EuZrSe3 (Pnma) | r2SCAN | theoretical density 6.29 g/cm³ | ΔE vs. competing phases 8 meV/atom | E_coh 4.96 eV/atom | N(EF) 0.43 per eV per atom
Zn₂GaSbSe₂ (#156) | r2SCAN+rVV10 | computed bandgap 0.43 eV
silver rhenium oxide Ag₃ReO₅ (#148) | r2SCAN | E_f -0.84 eV/atom
barium aluminum oxide BaAl₄O₇ (#15) | r2SCAN | cell volume per atom 13.8 Å3/atom
ordered Sr₀.₅Ca₀.₅Se (#166) | r2SCAN | E_f -2.34 eV/atom
copper tin oxide CuSnO₂ (#99), 2D sheet, 2 monolayers | rev-vdW-DF2 | cleaving energy 0.27 J m⁻²
Ga₂AlNAs₂ (#119) | PBE | minimum optical phonon frequency ω_min at the Γ point (imaginary modes negative) 83.33 cm⁻¹
MgMnTe2 (P-3m1) | r2SCAN+rVV10 | theoretical density 5.49 g/cm³ | ΔE vs. competing phases 37 meV/atom | E_coh 3.33 eV/atom
Sr–O in Al18Ga18N36 | HSE06 with charge correction, and PBE+U band edges corrected to HSE06 | defect level above the VBM 0.8940 eV
Ti₂Si₃O₁₀ (#43) | G₀W₀@r2SCAN | computed minimum direct band gap (G0W0+SOC) 6.23 eV | computed offset of the smallest direct gap above the band gap in G0W0 with SOC 0.04 eV
barium tantalum niobium oxide BaTaNbO₆ (#7) | r2SCANh | E_f -3.22 eV/atom
mercury gallium fluoride HgGaF₄ (#2) | HSE06, on the structure from r2SCAN | HSE06 electronic dielectric constant 2.63